Calculated properties

| Crystal | Symmetry | Functional | Result |
|---|---|---|---|
| tripotassium hydrogen diselenate | C2/c, no. 15 | r2SCAN | percent a-axis strain at 1% volumetric strain 0.36; axial strain ε$_{b}$ (%) at a volume strain of 1% 0.43; % change in c per 1% change in cell volume 0.26 |
| ZnSrBaP2 | Cmc2_1 | r2SCAN+rVV10 | percent a-axis strain at 1% volumetric strain 0.22; axial strain ε$_{b}$ (%) at a volume strain of 1% 0.20; % change in c per 1% change in cell volume 0.58 |
| Ti5Ga4 | P63/mcm | r2SCAN | percent a-axis strain at 1% volumetric strain 0.31; % change in c per 1% change in cell volume 0.39 |
| Sc$_{3}$As$_{2}$S | Immm, no. 71 | r2SCAN | percent a-axis strain at 1% volumetric strain 0.33; axial strain ε$_{b}$ (%) at a volume strain of 1% 0.33; % change in c per 1% change in cell volume 0.34 |
| KCrO2 | R-3m | r2SCAN+U | percent a-axis strain at 1% volumetric strain 0.32; % change in c per 1% change in cell volume 0.37 |
| AgMgGaSe3 | Cm | r2SCAN+rVV10 | percent a-axis strain at 1% volumetric strain 0.34; axial strain ε$_{b}$ (%) at a volume strain of 1% 0.41; % change in c per 1% change in cell volume 0.26 |
| benitoite-type BaSnSi3O9 | - | r2SCAN | percent a-axis strain at 1% volumetric strain 0.36; % change in c per 1% change in cell volume 0.28 |
| orthorhombic vanadium pentoxide | Pmmn, no. 59 | r2SCAN+rVV10 | percent a-axis strain at 1% volumetric strain 0.06; axial strain ε$_{b}$ (%) at a volume strain of 1% -0.08; % change in c per 1% change in cell volume 1.03 |
| TaCa$_{3}$O$_{6}$ | R-3, no. 148 | r2SCAN | percent a-axis strain at 1% volumetric strain 0.29; % change in c per 1% change in cell volume 0.42 |
| ZrCoSn | P-62m | r2SCAN | percent a-axis strain at 1% volumetric strain 0.30; % change in c per 1% change in cell volume 0.41 |
| yttrium oxyfluoride | Pnma, no. 62 | r2SCAN | percent a-axis strain at 1% volumetric strain 0.34; axial strain ε$_{b}$ (%) at a volume strain of 1% 0.29; % change in c per 1% change in cell volume 0.37 |
| CuGeO3 | R-3 | r2SCAN | percent a-axis strain at 1% volumetric strain 0.32; % change in c per 1% change in cell volume 0.35 |
| zinc tetraphosphide | P4$_{1}$2$_{1}$2, no. 92 | r2SCAN | percent a-axis strain at 1% volumetric strain 0.34; % change in c per 1% change in cell volume 0.31 |
| Ga$_{2}$CoSe$_{4}$ | I-4, no. 82 | r2SCAN | percent a-axis strain at 1% volumetric strain 0.36; % change in c per 1% change in cell volume 0.28 |
| GeAsSe | Pnna, no. 52 | r2SCAN+rVV10 | percent a-axis strain at 1% volumetric strain 0.07; axial strain ε$_{b}$ (%) at a volume strain of 1% 0.16; % change in c per 1% change in cell volume 0.77 |
| BeZn$_{4}$S$_{5}$ | I-4m2, no. 119 | r2SCAN | percent a-axis strain at 1% volumetric strain 0.35; % change in c per 1% change in cell volume 0.30 |
| cesium tribromide | Pnma, no. 62 | r2SCAN+rVV10 | percent a-axis strain at 1% volumetric strain 0.36; axial strain ε$_{b}$ (%) at a volume strain of 1% 0.42; % change in c per 1% change in cell volume 0.21 |
| Ba2N | R-3m | r2SCAN+rVV10 | percent a-axis strain at 1% volumetric strain 0.27; % change in c per 1% change in cell volume 0.47 |
| ThIrGa | P-62m | r2SCAN | percent a-axis strain at 1% volumetric strain 0.44; % change in c per 1% change in cell volume 0.13 |
| BaFe$_{2}$P$_{2}$O$_{7}$F$_{2}$ | Pmmn, no. 59 | r2SCAN+U | percent a-axis strain at 1% volumetric strain 0.10; axial strain ε$_{b}$ (%) at a volume strain of 1% 0.39; % change in c per 1% change in cell volume 0.50 |
| Co$_{3}$GdB$_{2}$ | P6/mmm, no. 191 | r2SCAN | percent a-axis strain at 1% volumetric strain 0.32; % change in c per 1% change in cell volume 0.37 |
| AgBaSeF | P4/nmm, no. 129 | r2SCAN | percent a-axis strain at 1% volumetric strain 0.24; % change in c per 1% change in cell volume 0.52 |
| B11 CuTi | - | r2SCAN | percent a-axis strain at 1% volumetric strain 0.35; % change in c per 1% change in cell volume 0.31 |